Simulation summary

montroydite (HgO) (space group Pnma, orthorhombic), -2.4% isotropic strain within the (010) plane by GLLB-SC -> electron band mass 1.24 m0
Ca₅Mg₄Zn (space group P4/mmm, tetragonal) by DFT-r2SCAN (remark: metallic, and in good metals electrons carry most of the heat) -> Pugh's ratio B/G 1.73, longitudinal wave velocity 4.95 km s⁻¹, shear wave velocity 2.83 km s⁻¹, average sound velocity 3.14 km s⁻¹, characteristic Debye temperature Θ 302 K, κ_min 0.61 W/mK
CeAuAl (space group Pnma, orthorhombic) by DFT-r2SCAN -> net magnetization 0.21 T, spin polarisation P(E_F) 10 %
Ni₆SnSi (space group P4/mmm, tetragonal) by DFT-r2SCAN -> real permittivity ε′ at 633 nm -15, imaginary part of the dielectric function at 633 nm 25
chalcopyrite ZnGeAs2 (space group I-42d), at 600 K by DFT-r2SCAN -> lattice thermal conductivity κ_L in the a direction 8.8 W/mK, κ_L along b 8.8 W/mK, κ_L along c 9.2 W/mK
Ga₇BN₈ (space group Cm, monoclinic), Ga-on-N antisite defect, crystallographic site 4b, atomic coordinates (0.08, 0.28, 0.53) by DFT-HSE06 (remark: further charges may be stable) -> zero-phonon line energy E_ZPL for capture of a hole by the defect with charge +1 1.85 eV, E_rel (h⁺ capture at q = +1) 0.84 eV, average vibrational quantum for hole capture by a center of charge +1 50 meV, Huang–Rhys factor (lower bound) for hole capture in the +1 charge state 16.8, classical hole capture barrier from the configuration coordinate diagram (initial charge +1) 0.30 eV, peak photon energy emitted if hole capture by the +1 charge state is radiative 1.01 eV
InSbSe (space group Pm, monoclinic) by r2SCAN+rVV10 -> second-order elastic constant C44 8.3 GPa, second-order elastic constant C55 4.5 GPa, second-order elastic constant C66 16.8 GPa, second-order elastic constant C15 2.1 GPa, second-order elastic constant C25 -2.9 GPa, second-order elastic constant C35 -0.6 GPa
rhombohedral alite (Ca₃SiO₅), -1.2% isotropic strain within the (101̄0) plane by DD-RSH-CAM -> calculated min. direct gap 6.714 eV
La₂MnRh₃Ge₄ (space group P4̄m2, tetragonal) by DFT-r2SCAN -> electric field gradient V_zz at La 4.72 ×10²¹ V/m², lanthanum electric field gradient (EFG) asymmetry parameter 0.05, absolute value of eQV_zz/h at the lanthanum nucleus 23.5 MHz, highest La NQR frequency 5.04 MHz, electric field gradient V_zz at Mn -0.96 ×10²¹ V/m², manganese electric field gradient (EFG) asymmetry parameter 0.82
YGaAl₄ (space group Immm, orthorhombic) by DFT-r2SCAN -> Y 4d partial density of states at the Fermi level per eV per Y atom 0.55, Ga 4s partial density of states at the Fermi level per eV per Ga atom 0.092, Ga 4p partial density of states at the Fermi level per eV per Ga atom 0.26, Al 3p partial density of states at the Fermi level per eV per Al atom 0.25
CaLiGa₃ (space group I4̄m2, tetragonal), -1.5% strain applied along the [100] axis by PET-OMAD-S (machine-learned potential) -> mean atomic volume 19 Å3/atom
Cs2RbHgF5 (space group Immm) by DFT-r2SCAN -> energy above hull (E_hull) 49 meV per atom, E_coh 3.24 eV/atom, density 5.22 g/cm3, heat of formation with spin-orbit effects included -2.457 eV/atom
CsBaHf₆N₉ (space group P1, triclinic) by DFT-r2SCAN -> mean atomic volume 15 Å3/atom
LuGaO₃ (space group P6₃/mmc, hexagonal), p-type transport by r2SCAN with spin–orbit coupling -> thermopower S with 1e+18 carriers/cm³ at 300 K 601 μV/K, thermopower S with 1e+19 carriers/cm³ at 300 K 404 μV/K, thermopower S with 1e+20 carriers/cm³ at 300 K 214 μV/K, thermopower S with 1e+21 carriers/cm³ at 300 K 66 μV/K
DyTiO₃Cl (space group C2/m, monoclinic), T/K = 600 by DFT-r2SCAN -> median velocity of phonons carrying heat along the best-conducting direction 2.2 km s⁻¹, median lifetime of heat-carrying phonons along the direction of highest thermal conductivity 2.2 ps
Ba2CaCu2HgO6 (space group P4/mmm) by DFT-r2SCAN -> electron density-of-states effective mass 2.1 m0, effective conduction band density of states (300 K) 7.7e+19 cm^-3, energy separation to the next conduction band of the same spin 0.00 eV, hole effective mass 0.48 m0, valence-band density-of-states effective mass 2.7 m0, effective density of states in the valence band at 300 K 1.1e+20 cm^-3
Cu2Ta2TeSe3 (space group P3m1) by DFT-HSE06 -> calculated E_g^dir 1.12 eV
K₄Ce₃PmS₈ (space group R3̄m, rhombohedral) by r2SCAN+rVV10 -> electron density-of-states effective mass 0.89 m0, effective conduction band density of states (300 K) 2.1e+19 cm^-3, energy separation to the next conduction band of the same spin 0.00 eV, energy distance to the bottom of the conduction band of opposite spin 0.11 eV, valence-band density-of-states effective mass 24 m0, effective density of states in the valence band at 300 K 2.9e+21 cm^-3
Mg₁₀N (space group P3̄m1, trigonal) by phonons alone in r2SCAN, at 300 K -> electronic mean free path ℓ at T = 300 K calculated with r²SCAN 18.8 nm
MnZn13 (space group C2/m) by DFT-r2SCAN -> net magnetization 0.0 μB/atom
Na₃Ba₂EuBiSb₂ (space group Amm2, orthorhombic) by r2SCAN+rVV10 -> ΔH_f -1.0 eV/atom
orthorhombic SnSe (space group Pnma, orthorhombic) by Meep, on r2SCAN+rVV10 with the gap of HSE06 -> wire-grid polarizer extinction ratio at 193 nm 14.5 dB, pass-axis transmittance of the wire grid at 193 nm 31 %
Zr₅Sn₃S (space group P6₃/mcm, hexagonal) by DFT-r2SCAN -> Fermi-level density of states g(E_F) in the presence of SOC 0.39 per eV per atom
magnesium silicon nitride (100)/zinc germanium nitride (100) by r2SCAN+rVV10 with HSE06 band edges -> valence band offset E_v(MgSiN₂) − E_v(ZnGeN₂) -0.543 eV, conduction band offset E_c(MgSiN₂) − E_c(ZnGeN₂) 1.78 eV